Simulation summary

zincblende aluminium phosphide by PET-MAD-S 1.6 (machine-learned potential) -> unit cell volume 164.2 Å³, number of atoms in the cell 8
SrPaO2N (space group I4/mcm) by r²SCAN -> unit cell volume 319.6 Å³, number of atoms in the cell 20
CrHfN<sub>3</sub>Zr (space group P3m1) by MACE-MPA-0 (machine-learned potential) -> unit cell volume 64.14 Å³, number of atoms in the cell 6, volume per atom 10.69 Å³
LiBC (space group P63/mmc) by GGA-PBEsol -> unit cell volume 45.68 Å³, number of atoms in the cell 6
CHfN<sub>2</sub>Nb<sub>2</sub> (space group P3m1) by GGA-PBEsol -> unit cell volume 66.08 Å³, number of formula units Z 1
Co<sub>2</sub>FeHf (space group P4/mmm) by r²SCAN -> unit cell volume (4 atoms) 54.88 Å³, volume per atom 13.72 Å³
AgF<sub>2</sub>K (space group P6<sub>3</sub>/mmc) by r²SCAN+D4 -> unit cell volume (8 atoms) 129.9 Å³
AmNO<sub>2</sub>Ta (space group Ama2) by r²SCAN -> unit cell volume (40 atoms) 515.6 Å³
P<sub>4</sub>Pb<sub>2</sub>SiSn (space group I-4) by r²SCAN -> unit cell volume 400.7 Å³, number of formula units Z 2
Cd<sub>2</sub>S<sub>3</sub>SeZn<sub>2</sub> (space group Cmm2) by WC -> unit cell volume 361.2 Å³, number of formula units Z 2
RbMg2Sb2H (space group P3m1) by GGA-PBE -> unit cell volume (Z = 1) 182.8 Å³
ZrCu2Ni2Ga (space group Imm2) by GGA-PBEsol -> unit cell volume (12 atoms) 156.2 Å³
CaFe<sub>2</sub>O<sub>12</sub>Si<sub>4</sub> (space group C2) by r²SCAN+U -> unit cell volume (38 atoms) 431.3 Å³, volume per atom 11.35 Å³
pyrochlore Gd<sub>2</sub>Mn<sub>2</sub>O<sub>7</sub> by r²SCAN -> unit cell volume (88 atoms) 997.0 Å³
As<sub>3</sub>Mn<sub>4</sub>Na<sub>4</sub>P (space group P4mm) by PET-OMat-S (machine-learned potential) -> unit cell volume 216.1 Å³, number of atoms in the cell 12, volume per atom 18.01 Å³
HfSSe (space group P3m1) by rev-vdW-DF2 -> unit cell volume 69.45 Å³, number of atoms in the cell 3
CdCu<sub>2</sub>S<sub>2</sub>Se<sub>2</sub>Ti (space group Fmm2) by r²SCAN -> unit cell volume 691.4 Å³, number of formula units Z 4
GeSiTaTi (space group Pm) by LAK -> unit cell volume (Z = 2) 127.2 Å³
Hf2CoNiSi4 (space group Pm) by GGA-PBEsol -> unit cell volume 109.1 Å³, number of formula units Z 1
LaYOs2Ge2Si4 (space group Amm2) by SevenNet-l3i5 (machine-learned potential) -> unit cell volume (Z = 2) 373.8 Å³
HI<sub>3</sub>O<sub>9</sub>Sr (space group P2<sub>1</sub>/c) by GGA-PBE -> unit cell volume 903.3 Å³, number of atoms in the cell 56
AuCaP (space group P6<sub>3</sub>/mmc) by GGA-PBEsol -> unit cell volume 121.5 Å³, number of formula units Z 2
AgLa<sub>2</sub>Rh<sub>3</sub>Sb<sub>4</sub> (space group P-4m2) by r²SCAN -> unit cell volume 224.6 Å³, number of formula units Z 1
LiCuFe2S4 (space group Pmn21) by r²SCAN -> unit cell volume (Z = 2) 301.1 Å³
La9Pd5Pt (space group P1) by SevenNet-l3i5 (machine-learned potential) -> unit cell volume 425.0 Å³, number of atoms in the cell 15
wurtzite gallium(III) nitride (space group P6<sub>3</sub>mc) by MS2 -> unit cell volume (4 atoms) 47.35 Å³
celsian (barium aluminum silicate) by r²SCAN -> unit cell volume 1480 Å³, number of atoms in the cell 104, volume per atom 14.23 Å³
Ge<sub>4</sub>SiSn<sub>3</sub> (space group P-43m) by PET-MAD-S 1.6 (machine-learned potential) -> unit cell volume (8 atoms) 214.8 Å³
CsF<sub>7</sub>Lu<sub>2</sub> (space group Cmmm) by optB88-vdW -> unit cell volume 341.3 Å³, number of atoms in the cell 20, volume per atom 17.07 Å³
NiPtSi<sub>4</sub>Y<sub>2</sub> (space group Amm2) by r²SCAN -> unit cell volume 273.4 Å³, number of formula units Z 2, volume per atom 17.09 Å³
Cu<sub>2</sub>GePd<sub>6</sub> (space group C2/m) by r²SCAN -> unit cell volume 254.9 Å³, number of atoms in the cell 18
S<sub>2</sub>Se<sub>4</sub>Zr<sub>3</sub> (space group P3m1) by r²SCAN+D3(BJ) -> unit cell volume 221.1 Å³, number of formula units Z 1